{"formula": "monoclinic La2N2S", "sg": "C2/c", "xc": "r2SCAN+rVV10", "maximum directional lattice thermal conductivity at 300 K from the Boltzmann transport equation with r2SCAN [W/mK]": 4.71}